Task: estimate the r2SCAN result for BaZrN2 (P4/nmm, No. 129).
Answer: lattice contribution to the thermal conductivity along a at 300 K (Boltzmann transport, r2SCAN functional) 5.69 W m-1 K-1, lattice thermal conductivity along the b axis at 300 K (BTE, r2SCAN) 5.69 W m-1 K-1, κ_L along c at 300 K (r2SCAN-BTE) 3.20 W m-1 K-1, mean free path above which phonons carry half of the heat at 300 K (Boltzmann transport, r²SCAN) 7.6 nm, isotropic average of the lattice thermal conductivity tensor at 300 K without isotopic disorder (phonon Boltzmann equation, r2SCAN meta-GGA) 4.89 W m-1 K-1 and Γ_4ph/Γ_total of heat-carrying phonons at 300 K (r2SCAN, BTE) 11.7 %

Task: estimate the r2SCAN result for ZnBeO2 (I-42d).
Answer: lattice contribution to the thermal conductivity along a at 300 K (Boltzmann transport, r2SCAN functional) 28.30 W m-1 K-1, lattice thermal conductivity along the b axis at 300 K (BTE, r2SCAN) 28.30 W m-1 K-1, κ_L along c at 300 K (r2SCAN-BTE) 23.50 W m-1 K-1, mean free path above which phonons carry half of the heat at 300 K (Boltzmann transport, r²SCAN) 156.5 nm, isotropic average of the lattice thermal conductivity tensor at 300 K without isotopic disorder (phonon Boltzmann equation, r2SCAN meta-GGA) 28.25 W m-1 K-1 and Γ_4ph/Γ_total of heat-carrying phonons at 300 K (r2SCAN, BTE) 4.1 %

Task: estimate the r2SCAN+rVV10 result for Cu2MgGeTe4 (I-42m, No. 121).
Answer: lattice contribution to the thermal conductivity along a at 300 K (Boltzmann transport, r2SCAN functional) 6.68 W m-1 K-1, lattice thermal conductivity along the b axis at 300 K (BTE, r2SCAN) 6.68 W m-1 K-1, κ_L along c at 300 K (r2SCAN-BTE) 5.22 W m-1 K-1, mean free path above which phonons carry half of the heat at 300 K (Boltzmann transport, r²SCAN) 93.8 nm, isotropic average of the lattice thermal conductivity tensor at 300 K without isotopic disorder (phonon Boltzmann equation, r2SCAN meta-GGA) 6.31 W m-1 K-1 and Γ_4ph/Γ_total of heat-carrying phonons at 300 K (r2SCAN, BTE) 18.0 %